First-principles data

## VP₂ [C2/m]
PET-OMAD-S (machine-learned potential) results
volume per atom: 13.3 Å^3/atom

## Hf4NiAl [I422]
rMS-RPBEl results
volume per atom: 18.8 Å^3/atom

## InGaZnO₄ [R3m]
DFT-r2SCAN results
volume per atom: 11.6 Å^3/atom

## CsSb2S4 [P-1]
DFT-r2SCAN results
volume per atom: 30.0 Å^3/atom

## CaHg₃As₆O₁₈Br₂ [P1]
DFT-r2SCAN results
volume per atom: 14.9 Å^3/atom

## Ti6W3NiPd2 [Immm]
DFT-r2SCAN results
volume per atom: 15.2 Å^3/atom

## ScOI [P2₁/c]
r2SCAN+rVV10 results
volume per atom: 22.6 Å^3/atom

## Fe₃CoRh₄ [Im3̄m]
DFT-r2SCAN results
volume per atom: 13.3 Å^3/atom

## BaLa₂Ag₂Sn₂ [R3̄m]
DFT-r2SCAN results
volume per atom: 30.1 Å^3/atom

## Pd₂AuBi [P4/mmm]
DFT-r2SCAN results
volume per atom: 18.4 Å^3/atom

## Sr₂MoOS₃ [P2₁]
DFT-r2SCAN results
volume per atom: 21.4 Å^3/atom

## LaAlH₆ [R3̄m]
BLYP results
volume per atom: 10.0 Å^3/atom